Task: estimate the r²SCAN result for Pt8V (space group I4/mmm, No. 139) (at 300 K).
Answer: phonon frequency below which 50% of the heat is carried 62 cm-1 and phonon frequency below which 90% of the heat is carried 133 cm-1

Task: estimate the r2SCAN+rVV10 result for Re2RbO2F9 (space group P2/c, No. 13).
Answer: T_CW -1.4 K

Task: estimate the rVV10 result for GaCl2I (space group C2/m) (at 4.5 GPa).
Answer: lowest ω_opt(Γ) (< 0 if imaginary) -25.05 cm-1

Q: What does r²SCAN give for a zinc substitutional on copper (Zn(Cu)) in stannite SnCdCu2S4 (1 in 8)?
A: The a is 5.614 Å, the c-axis lattice parameter is 10.95 Å, the average distance from the dopant site to its 4 nearest neighbors is 2.360 Å and the volumetric strain based on volume per atom is 1.726 %.